{"compound": "hexagonal ZnTe", "space_group": "P6_3mc", "method": "r2SCAN shifted to the HSE06 gap with spin–orbit coupling", "refractive index for 589 nm light polarised normal to the c axis": 2.99, "refractive index n in the crystallographic c direction at λ = 589 nm": 3.02, "measured": "ZnTe (F-43m): refractive index = 2.7 (n_infinity, electronic long-wavelength limit), refractive index = 2.98 (visible)"}